LaAlSi [P-6m2] was studied in r2SCAN, where its cell volume (3 atoms) equals 69.39 Å³ and its volume per atom equals 23.13 Å³.
Within LDA, Cs2AgSbCl6 double perovskite [Fm-3m] is found to have a cell volume (40 atoms) of 1120 Å³.
Within r2SCAN, Re5B7 [P63/mmc] is found to have a cell volume (Z = 2) of 234.7 Å³ and a volume per atom of 9.780 Å³.
Within r²SCAN+U, BaYMn2O6 [C2/m] is found to have a cell volume of 464.4 Å³ and a number of atoms in the cell of 40.
Lu2Nb2SiO9 [C2/m] was studied in SevenNet-0 (machine-learned potential), where its cell volume equals 694.3 Å³ and its number of formula units Z equals 4.
Within HISS, FeCo5 [Cmmm] is found to have a cell volume (Z = 2) of 143.7 Å³.
Sr2HfNbSe6 [P4/mmm] was studied in optB86b-vdW, where its cell volume (Z = 1) equals 269.7 Å³.
Within r2SCAN, magnesium hafnate (MgHfO3) [R3c] is found to have a cell volume (hexagonal axes, Z = 6) of 340.8 Å³ and a volume per atom of 11.36 Å³.